First-principles data

tetragonal Y2Pd3CuGa4 (#115) by DFT (r2SCAN) => 4d-projected electron count per Y site in the occupied bands 1.9, DOS-weighted average of E − EF over occupied Y 4d states -2.35 eV, 4d-projected electron count per Pd site in the occupied bands 9.2, DOS-weighted average of E − EF over occupied Pd 4d states -3.63 eV, 3d-projected electron count per Cu site in the occupied bands 9.7, DOS-weighted average of E − EF over occupied Cu 3d states -3.17 eV
monoclinic C8H12FeKN8 (#15) by r2SCAN+rVV10 => compression modulus 15 GPa
tetragonal CaZr2Ru2 (#139) by DFT (r2SCAN) => N(E) within ~0.2 eV of EF 0.584 states/eV per atom
K2Ce(PO4)2 (I41/amd) by B3LYP => heat of formation -2.75 eV atom⁻¹
orthorhombic MnAu5Al2 (#55) by DFT (r2SCAN) => 3d-projected electron count per Mn site in the occupied bands 5.5, DOS-weighted average of E − EF over occupied Mn 3d states -3.45 eV, 5d-projected electron count per Au site in the occupied bands 9.7, DOS-weighted average of E − EF over occupied Au 5d states -5.27 eV, 3p-projected electron count per Al site in the occupied bands 2.5, DOS-weighted average of E − EF over occupied Al 3p states -4.50 eV
tetragonal Li5HCl4 (#139), +1% uniaxial strain along [110] by DFT-PBEsol => strain-induced change in total energy 0.185 meV atom⁻¹, longitudinal stress in uniaxial tension (+) or compression (−) 0.512 GPa
Au2AsP2 (C2/m) by HSE06+SOC => zero-doping Seebeck coefficient at 300 K in the third most conductive principal direction 42 uV/K, zero-doping Seebeck coefficient at 600 K in the third most conductive principal direction 2 uV/K, zero-doping Seebeck coefficient at 900 K in the third most conductive principal direction -41 uV/K
monoclinic Tl2B2Se7 (#15), at 600 K by r2SCAN+rVV10 => phononic part of the thermal conductivity 0.36 W/m-K, isotopically pure lattice thermal conductivity 0.36 W/m-K, lattice contribution to the thermal conductivity with 100 nm grains 0.34 W/m-K, lattice component of thermal diffusivity 0.23 mm²/s, isochoric heat capacity per unit volume 1.56 MJ/(m³ K), heat-capacity-weighted phonon–phonon linewidth in per cent of frequency 7.2
monoclinic LaCrOSe2 (#12) by DFT (r2SCAN) => Pugh's ratio B/G 1.82, longitudinal elastic wave velocity (vl) 5.11 km s⁻¹, transverse speed of sound 2.87 km s⁻¹, vm 3.20 km s⁻¹, Debye temperature θD 356 K, κL,min 0.84 W/m-K
monoclinic lithium fluorosulfonate (LiSO3F) (#12) by r2SCAN+rVV10 => effective mass of electrons 0.65 m_0
monoclinic C8H19AlCl2N2 (#4) by r2SCAN+SOC => valence-band spin splitting 0.00 meV, spin-orbit-induced spin splitting in the conduction band 0.00 meV
orthorhombic AgHgSI (#51) by GW (G0W0 from r2SCAN) => computed band-gap energy 2.44 eV
trigonal SrZn2Sb2 (#164), antimony self-interstitial, in the growth that favours it most by r2SCAN+rVV10 with HSE06 band edges (remark: further charges may be stable) => E_form (EF at midgap) 3.01 eV
Th3Pt3Sb4 (I-43d), elements: metals by DFT (r2SCAN) => formation energy E_f of the most favorable swap defect between two different elements 5.31 eV
tetragonal HfPd7 (#139) by DFT (r2SCAN) => closest Hf–Pd contact distance 2.78 Å, minimum Pd–Pd interatomic distance 2.78 Å
GeF2 (Pnma), electrons by HSE06+SOC => peak thermoelectric power factor per relaxation time at 300 K 8.9 ×10¹⁰ W/(m K² s), peak thermoelectric power factor per relaxation time at 600 K 24 ×10¹⁰ W/(m K² s), peak thermoelectric power factor per relaxation time at 900 K 41 ×10¹⁰ W/(m K² s)